First-principles data

r²SCAN with HSE06 band edges gives the v_Ni defect in intermetallic Ti2Ni2AlBi (space group I-42d, No. 122) a number of unpaired spins in charge state +1 of 1 and a number of unpaired spins in charge state 0 of 0.00.
r²SCAN+rVV10 with HSE06 band edges predicts that Si on Al's site in Sr2AlGeP (space group P21/m) has a number of unpaired spins in charge state +1 of 0.00 and a number of unpaired spins in charge state 0 of 1.